First-principles data

## Ca3(BO3)As (space group P63/mmc), at 600 K
r2SCAN results
κL along a: 1.7 W/(m K)
κ_lat (b axis): 1.7 W/(m K)
lattice part of the thermal conductivity along c: 1.7 W/(m K)

## Na3AlAs2 (space group Ibam), at 300 K
r2SCAN results
κL along a: 1.1 W/(m K)
κ_lat (b axis): 1.2 W/(m K)
lattice part of the thermal conductivity along c: 1.6 W/(m K)